DFT results

r²SCAN+rVV10 gives amorphous Sb27In9Se54S10 (remark: a learned potential made the glass; this method failed its lab check; its conductivities tend to be low) a κ_AF(100 K) of 0.154 W m⁻¹ K⁻¹, a κ_AF(150 K) of 0.164 W m⁻¹ K⁻¹, a κ_AF(200 K) of 0.168 W m⁻¹ K⁻¹, a κ_AF(250 K) of 0.170 W m⁻¹ K⁻¹, a κ_AF(400 K) of 0.173 W m⁻¹ K⁻¹ and a κ_AF(500 K) of 0.173 W m⁻¹ K⁻¹.